First-principles data

Compound & Symmetry & Case & Theory & Remark & Result \\
\hline
Ba2FeLi & #160 & - & PET-OMat-S (machine-learned potential) & not the ground state & wavenumber of the lowest-lying optical phonon at the Brillouin zone centre (negative if imaginary) 44.87 1/cm \\
CdGa18P18S & #1 & - & r2SCANh & - & high-frequency dielectric constant 8.76; minimum optical phonon frequency at q = 0 71 1/cm; ω_max(Γ) with LO–TO splitting 409 1/cm \\
Na2PdIrF8 & #2 & - & r2SCAN & - & E above hull 36 meV atom⁻¹; energy of cohesion 3.78 eV/atom; crystallographic density D_x 4.92 g/cm3; E_form (SOC) -2.096 eV/atom \\
Zr0.513Ti0.487S2 & #164 & random-alloy phase & r2SCAN+rVV10 & - & ΔE_f -1.64 eV/atom \\
Nb2Te & C2/m & - & r2SCAN & - & CIELAB lightness 77; a* value 0.00; CIE 1976 b* coordinate 2; chroma in the CIE L*a*b* colour space 2 \\
TaMn8Ru3 & #156 & - & r2SCAN & - & V/N 13.2 Å^3/atom \\
Ag5PS4Br2 & Amm2 & - & r2SCAN shifted to the HSE06 gap & - & calculated offset of the absorption onset above the band gap 0.37 eV; direct absorption onset at α = 10 μm⁻¹ 3.64 eV; direct optical absorption coefficient α at λ = 589 nm 0.00 per μm; ideal PCE at 0.5 μm absorber thickness (direct transitions only) 5.9 % \\
(101)-oriented LuPb2 surface & #139 & 7.3-Å-thick slab & HSE06 & - & density of states within about 0.2 eV of the Fermi energy 0.722 states/eV per atom \\
NaBaPO4 & #156 & - & r2SCAN shifted to the HSE06 gap & - & direct absorption onset at α = 1 μm⁻¹ 7.37 eV; calculated offset of the absorption onset above the band gap 0.88 eV; direct absorption onset at α = 10 μm⁻¹ 8.04 eV; direct optical absorption coefficient α at λ = 589 nm 0.00 per μm; ideal PCE at 0.5 μm absorber thickness (direct transitions only) 0.0 % \\
HP2-SiS2 & P21/c & at 300 K & r2SCAN & - & upper cut-off frequency enclosing 50% of the integrated spectral thermal conductivity κ(ω) for 100 nm grains 54 1/cm; upper cut-off frequency enclosing 90% of the integrated spectral thermal conductivity κ(ω) for 100 nm grains 197 1/cm \\
Cu2HgSiTe2Se2 & C2 & interstitial H & r2SCAN+rVV10, against HSE06's band edges & - & energy separation between the deepest defect level and the nearest band edge 0.40 eV; donor ionization energy 0.40 eV; acceptor energy level E_A measured from the top of the valence band 0.43 eV; H⁺ interstitial formation energy at the valence band edge 1.30 eV \\
W2MnFe3 & #194 & - & r2SCAN & - & shear modulus G 128 GPa; Young's modulus 323 GPa; Poisson's ratio σ 0.26; crystallographic density D_x 13 g/cm3; K 222 GPa; universal anisotropy index (5G_V/G_R + K_V/K_R − 6) 0.34 \\
TaRh2Zn & #225 & - & r2SCAN & - & wavelength at the reflectance minimum 520 nm; reflectance at the dip 37 % \\
TiFe2Pd9 & #123 & - & r2SCAN & - & V/N 14.5 Å^3/atom \\
MgTa2O6 & #31 & evaluated at temperature T = 600 K & r2SCAN & - & frequency at 50% cumulative lattice thermal conductivity 79 1/cm; frequency at 90% cumulative lattice thermal conductivity 177 1/cm \\
SrTiIrAl & #216 & - & HSE06 & - & V/N 18.0 Å^3/atom \\
C14H16Cl2N2O6 & P-1 & at 4 GPa & r2SCAN+D3(BJ) & - & largest N–ligand distance in the first coordination shell 1.017 Å; volume strain ε_V -15.41 % \\
P4/mmm TiAl(101) on P-1 Mg2V2O7(010) & - & - & r2SCAN+rVV10 with HSE06 band edges & this method failed a lab check: a barrier's change between two metals on one substrate & Schottky barrier to the conduction band 0.49 eV; Schottky barrier to the valence band 3.73 eV \\
CaY2Mg9 & #166 & - & r2SCAN & - & ΔE_f -0.07 eV/atom \\
Mg5VO6 & #12 & - & r2SCAN+U & - & E above hull 10 meV atom⁻¹; crystallographic density D_x 3.93 g/cm3 \\
NiAs-type IrSb & - & - & r2SCAN & - & reflectivity (450 nm) 44 %; reflectivity (550 nm) 50 %; reflectivity (633 nm) 54 %; reflectivity (650 nm) 56 % \\
SnZr2Se3Te3 & #8 & - & rVV10 & - & wavenumber of the lowest-lying optical phonon at the Brillouin zone centre (negative if imaginary) 34.26 1/cm \\
alpha-tetrathiafulvalene (C6H4S4) & #14 & at 2 GPa & HSE06+D3(BJ) & - & calculated minimum vertical band gap 1.960 eV \\
Ba3In2Se6 & #15 & - & r2SCAN+rVV10 shifted to the HSE06 gap & - & 589 nm refractive index for polarization 10° off the c-axis 2.52; RI at 589 nm (along b) 2.61; refractive index at 589 nm for light polarized at 10° to a 2.61 \\